## CdMg2O4Zn (P-4m2, no. 115)
HSE06 results
computed smallest direct gap: 2.912 eV

## Ga5Nb2Zn (Cmmm, no. 65)
PBEsol results
volume: 15.4 Å³ per atom

## CsPbS4V (P21/m, no. 11)
r²SCAN+rVV10 results
nearest neighbours (V–S): 2.14 Å
nearest neighbours (Pb–S): 2.89 Å
nearest neighbours (Cs–S): 3.48 Å

## BSe3Tl3 (P21/m, no. 11), holes
r²SCAN + spin-orbit coupling results
remark: The undoped crystal's own electrons and holes change the coefficient by 10 μV/K or more up to 10¹⁸ per cm³ at 900 K, and the second set's often at heavier doping and lower temperature too. Those values hang on the gap, and on giving electrons and holes the same relaxation time. r2SCAN usually makes a gap too narrow. HSE06 gives these bands a gap of 1.10 eV
Seebeck coefficient at 300 K (doping 1e+18 per cm³): 481 μV/K
Seebeck coefficient at 300 K (doping 1e+19 per cm³): 285 μV/K
Seebeck coefficient at 300 K (doping 1e+20 per cm³): 109 μV/K
Seebeck coefficient at 300 K (doping 1e+21 per cm³): 36 μV/K

## CrIrO6Pd (P-31c, no. 163), 193Ir Mössbauer spectrum
r2SCAN results
isomer shift against Ir metal (Ir): -0.12 mm/s

## BeSe4Zn3 (I-42m, no. 121)
r2SCAN results
remark: signs depend on the cell's orientation
Pockels coefficient (r63): 1.70 pm/V
Pockels coefficient (r41): 1.69 pm/V

## CsCu3O2 (P-3m1, no. 164), electrons
HSE06 + spin-orbit coupling results
Seebeck coefficient at 300 K (doping 1e+18 per cm³): -537 μV/K
Seebeck coefficient at 300 K (doping 1e+19 per cm³): -341 μV/K
Seebeck coefficient at 300 K (doping 1e+20 per cm³): -167 μV/K
Seebeck coefficient at 300 K (doping 1e+21 per cm³): -62 μV/K

## olivine-type Mn2Se4Sn
r²SCAN+rVV10 results
highest mode slope: 4.3 cm-1/GPa
highest mode Gruneisen parameter: 0.84
least Gruneisen parameter of modes from 50 cm-1: -1.6
bulk modulus: 51 GPa

## NiSn2Y (Pnma, no. 62)
r2SCAN results
electrons per atom (filled shells, Sn 5p): 2.8
band centre from the Fermi level (filled shells, Sn 5p): -2.90 eV

## CdPt3 (Pm-3m, no. 221)
r2SCAN results
bulk modulus: 210 GPa

## HoTlIn (Cmmm), (131) surface
r2SCAN results
work function: 3.86 eV

## AgBaBiS3 (P21/m, no. 11)
r²SCAN+rVV10 results
rms displacement at 298 K (Bi, a): 0.117 Å
rms displacement at 298 K (Bi, b): 0.109 Å
rms displacement at 298 K (Bi, c): 0.120 Å
rms displacement at 298 K (S, a): 0.114 Å
rms displacement at 298 K (S, b): 0.103 Å
rms displacement at 298 K (S, c): 0.107 Å

## Ag2Bi2US6 (C2/m)
r²SCAN+rVV10 shifted to the HSE06 gap results
refractive index at 589 nm (at 36° from c): 3.08
refractive index at 589 nm (along b): 3.46
refractive index at 589 nm (at 15° from a): 3.82

## Ag2CdGeS4 (I-42m, no. 121), under uniaxial strain of -1% in the [100] direction
r2SCAN results
lowest optical phonon at the zone centre (negative if imaginary): 34.30 cm⁻¹

## AuCl3Rb4 (Cmmm, no. 65)
AM05 results
computed smallest direct gap: 3.552 eV

## ZnSiSb2 (I-42d)
r²SCAN+rVV10 and r²SCAN results
strongest infrared line: 346 cm-1
strongest infrared line's intensity: 82.4 km/mol
total infrared intensity: 254 km/mol
highest polar longitudinal frequency: 348 cm-1